tetragonal BaScZn intermetallic (space group #123); DFT-r2SCAN; density of states within about 0.2 eV of the Fermi energy 1.343 states/eV per atom; unscreened plasma energy averaged over polarisation directions 3.654 eV; Drude ħω_p (ab-plane component) 3.796 eV; c-axis Drude plasma frequency 3.350 eV; orientationally averaged ρλ figure of merit 12.78 10⁻¹⁶ Ω m²; resistivity–mean free path product in the basal plane 11.58 10⁻¹⁶ Ω m²